When anti-CdI2-type Ta2C is calculated with SevenNet-0 (machine-learned potential), the cell volume is 42.08 Å³, the number of formula units Z is 1 and the volume per atom is 14.03 Å³.
We ran PET-OMAD-S (machine-learned potential) on Ta2SiGe3 [Cm] and found that its cell volume is 186.4 Å³, its number of formula units Z is 2 and its volume per atom is 15.54 Å³.
When PtSeS [F-43m] is calculated with r²SCAN+rVV10, the cell volume V is 1049 Å³ and the number of formula units Z is 16.
We ran r2SCAN on intermetallic SrPdAu4 [P-6m2] and found that its unit cell volume is 124.1 Å³, its number of atoms in the cell is 6 and its volume per atom is 20.69 Å³.
We ran r2SCAN on intermetallic TaNbMn [Ima2] and found that its unit cell volume (Z = 4) is 190.5 Å³.
We ran MACE-MPA-0 (machine-learned potential) on Cu4SiGeS4Te2 [Cm] and found that its unit cell volume is 506.9 Å³ and its number of formula units Z is 2.
When ordered NaMg0.5Hg0.5F3 [R3] is calculated with r²SCAN+SOC, the unit cell volume (hexagonal axes) is 396.8 Å³, the number of atoms in the cell is 30 and the volume per atom is 13.23 Å³.
When Ti2TaO6 (titanium tantalum oxide) [C2/m] is calculated with r²SCAN+U, the conventional cell volume is 192.6 Å³ and the number of formula units Z is 2.
We ran r2SCAN on Bi-I and found that its unit cell volume (hexagonal axes, 6 atoms) is 220.2 Å³.
When RbV3O6 (rubidium vanadium oxide) [P-1] is calculated with r²SCAN+U, the conventional cell volume (Z = 1) is 150.7 Å³ and the volume per atom is 15.07 Å³.
When V [Fddd] is calculated with r2SCAN, the volume of the conventional unit cell is 107.4 Å³ and the number of atoms in the cell is 8.
We ran r2SCAN on Ca2SiS4 [Fddd] and found that its unit cell volume (56 atoms) is 1356 Å³.